First-principles data

Q: What does r2SCAN+rVV10 give for LiInSnSe4 (I-4)?
A: The m_e* is 0.27 mₑ.

Task: estimate the r2SCAN+rVV10 result for C28H22Cd3O20P4 (P-1).
Answer: m_e* 5.60 mₑ